[PBE+U] PdMnCl6 (space group R-3): volume of the conventional unit cell (hexagonal axes, 24 atoms) = 558.5 Å³, volume per atom = 23.27 Å³
[vdW-DF-cx] CZTSe (space group I-42m): volume of the conventional unit cell (Z = 2) = 380.3 Å³
[DFT (r2SCAN)] Pd3Hf2Mg (space group P4/mmm): volume of the conventional unit cell (Z = 1) = 105.5 Å³
[DFT (r2SCAN)] SnSi9 (space group R3m): volume of the conventional unit cell (hexagonal axes) = 642.1 Å³, number of formula units Z = 3, volume per atom = 21.40 Å³
[rVV10] AlIn2Y (space group P4/mmm): volume of the conventional unit cell (Z = 1) = 94.50 Å³
[DFT (r2SCAN)] ScYCSe (space group P6_3mc): volume of the conventional unit cell = 146.7 Å³, number of atoms in the cell = 8
[DFT (PBEsol)] Ta2AlLuO8 (space group Imm2): volume of the conventional unit cell (24 atoms) = 276.0 Å³, volume per atom = 11.50 Å³
[DFT (r2SCAN)] PdMg4Ba (space group Pmma): volume of the conventional unit cell = 318.4 Å³, number of formula units Z = 2
[DFT (r2SCAN)] Al3Cu2Ag2 (space group I4mm): volume of the conventional unit cell = 203.7 Å³, number of atoms in the cell = 14
[TM] AlCo3Nb2 (space group P4/mmm): volume of the conventional unit cell = 77.46 Å³, number of atoms in the cell = 6
[DFT (PBEsol)] NbTi2HfN4 (space group C2/m): volume of the conventional unit cell = 162.6 Å³, number of atoms in the cell = 16
[PET-OMat-S (machine-learned potential)] ordered In0.5Ga0.5Sb (space group P3m1): volume of the conventional unit cell = 133.5 Å³, number of atoms in the cell = 4